cubic In2Pd (Fm-3m); PBEsol; unit cell volume (12 atoms) 257.0 Å³